Calculated properties

Rh4As4Te3Se in R3 by HSE06 hybrid DFT => unit-cell volume (hexagonal axes) 683.9 Å³, number of formula units Z 3, volume per atom 19.00 Å³
2H-WTe2 in P63/mmc by r2SCAN+rVV10+SOC => unit-cell volume (6 atoms) 154.1 Å³, volume per atom 25.68 Å³
Al4RuMo in Cmmm by GGA-PBEsol => unit-cell volume (Z = 2) 172.9 Å³
Sn7TiMg8N16 in P1 by r2SCAN meta-GGA => unit-cell volume 439.4 Å³, number of atoms in the cell 32
Cu2Hg(CN)4 in P1 by r2SCAN+rVV10 => unit-cell volume 171.5 Å³, number of atoms in the cell 11
Cu2TlKS2 in P4/nmm by r2SCAN meta-GGA => unit-cell volume 253.1 Å³, number of atoms in the cell 12
RhTa4B4 in C2/m by GGA-PBE => unit-cell volume 210.8 Å³, number of formula units Z 2
chalcopyrite AgGaSe2 in I-42d by GGA-PBE => unit-cell volume (16 atoms) 413.1 Å³
zinc-blende ZnS in F-43m by r2SCAN+rVV10 => unit-cell volume 155.0 Å³, number of formula units Z 4
SbTeSe in C2/m by r2SCAN+rVV10 => unit-cell volume (12 atoms) 367.6 Å³, volume per atom 30.63 Å³
hexagonal close-packed Ag by EAM (force field) => unit-cell volume (2 atoms) 34.20 Å³
InAl3As2Bi2 in P3m1 by GGA-PBEsol => unit-cell volume (8 atoms) 227.2 Å³
SnPbCaSrO6 in Cm by SevenNet-0+D3(BJ) (machine-learned potential) => unit-cell volume (Z = 2) 278.2 Å³
GaYLaSi in Amm2 by r2SCAN meta-GGA => unit-cell volume 199.9 Å³, number of atoms in the cell 8
delafossite CuLaO2 by LDA+U => unit-cell volume (hexagonal axes, Z = 3) 207.4 Å³, volume per atom 17.29 Å³
BF2 in P21/c by rVV10 (remark: doubtful: two programs disagree under rVV10) => unit-cell volume 156.6 Å³, number of formula units Z 4, volume per atom 13.05 Å³
CdAl2O4 in R-3 by r2SCAN meta-GGA => unit-cell volume (hexagonal axes, Z = 18) 1685 Å³
SnCu2PbCaTe4 in F222 by r2SCAN+rVV10 => unit-cell volume 2102 Å³, number of formula units Z 8
Al3PtLa in I4mm by DFT-LDA => unit-cell volume 196.8 Å³, number of atoms in the cell 10
PNbO4 in Cmmm by SevenNet-0 (machine-learned potential) => unit-cell volume (Z = 2) 116.9 Å³
Y2Ge2O7 in P43212 by HSEsol => unit-cell volume 561.9 Å³, number of atoms in the cell 44, volume per atom 12.77 Å³
HfGeTe in P4/nmm by GGA-PBEsol => unit-cell volume 124.3 Å³, number of atoms in the cell 6
InSc3SrO2 in P4/nmm by r2SCAN meta-GGA => unit-cell volume (14 atoms) 268.4 Å³
NbTa3K4O12 in Im-3m by r2SCAN meta-GGA => unit-cell volume (40 atoms) 508.8 Å³, volume per atom 12.72 Å³